Computed values

| Formula | Space group | Functional | Volume of the conventional unit cell [Å³] | Number of formula units Z |
|---|---|---|---|---|
| Nb6AgHg3 | Amm2 | HISS | 371.8 | 2 |